First-principles data

| Formula | Symmetry | Functional | Result |
|---|---|---|---|
| Y6GaTe3S2 | C2/m | r2SCAN+rVV10 | shortest Y–Ga distance 2.81 Å; shortest Y–S distance 2.81 Å; shortest Y–Te distance 3.10 Å |
| orthorhombic Mn₂CuSnGe | Pmma, No. 51 | r2SCAN meta-GGA | shortest Mn–Ge distance 2.39 Å; Cu–Cu nearest-neighbor distance 2.58 Å; shortest Mn–Sn distance 2.72 Å |
| Sr2CuAg3Sn4 | P-4m2 | r2SCAN meta-GGA | shortest Ag–Sn distance 2.71 Å; shortest Cu–Sn distance 2.71 Å; shortest Sr–Sn distance 3.54 Å |
| orthorhombic TaNb₂Pt₃ | Pmma, No. 51 | r2SCAN meta-GGA | Nb–Nb nearest-neighbor distance 2.74 Å; Pt–Pt nearest-neighbor distance 2.80 Å; Ta–Ta nearest-neighbor distance 2.80 Å |
| Fe5Al2 | R-3m | r2SCAN meta-GGA | Fe–Fe nearest-neighbor distance 2.42 Å; shortest Fe–Al distance 2.46 Å |
| trigonal Cs₃CuHg₂Cl₉ | P-3m1, No. 164 | r2SCAN+rVV10 | shortest Cu–Cl distance 2.43 Å; shortest Hg–Cl distance 2.64 Å; shortest Cs–Cl distance 3.63 Å |
| Nb4Ni5Sn5 | I-4 | r2SCAN meta-GGA | shortest Nb–Ni distance 2.47 Å; shortest Ni–Sn distance 2.54 Å |
| hexagonal TmFe₄B | P6/mmm, No. 191 | r2SCAN meta-GGA | shortest Fe–B distance 2.10 Å; Fe–Fe nearest-neighbor distance 2.47 Å; shortest Tm–B distance 2.90 Å; shortest Tm–Fe distance 2.90 Å |